formula, space group, system, method, frequency of the softest of the zone-centre optic and cell-doubling modes calculated with r2SCAN [cm^-1]
KCuSe, "P63/mmc, no. 194", element: Cu, DFT (r2SCAN), 34